First-principles data

Formula & Space group & Functional & Mean Mo–neighbor distance (3 nearest neighbors) [Å] & Mean Nb–neighbor distance (3 nearest neighbors) [Å] \\
\hline
Nb$_5$Mo$_3$C$_4$ & Cm & r2SCAN & 2.130 & 2.179 \\